crystal, symmetry, system, functional, result
SiGe3, R3m, -, DFT (PBEsol), formation energy per atom 0.01 eV/atom
RbSb, P2_1/c, (100) surface plane, the study of adsorption in HSE06+D4 (starting from r2SCAN+rVV10's structures), CO adsorption energy (HSE06+D4) -0.24 eV
NaPbMnCl6, C2, -, r2SCAN+U+rVV10, spontaneous magnetization 0.20 T
Al2VO5, Pnnm, "double counting: following, bands: pbesol, kelvin: 600", PBEsol+DMFT at 600 K, magnetic-ion PDOS normalized to the total DOS at the poorer DMFT gap edge (0 when the gap is absent or determined by a wide band) 82 %